Simulation summary

Formula; Space group; System; Method; Remark; Adsorption energy ΔE_ads of H₂O dissociated into neighboring fragments, calculated with r2SCAN [eV]
MgTi2N; P-3m1; (0001) surface; r2SCAN; on (0001), next to Mg; -2.55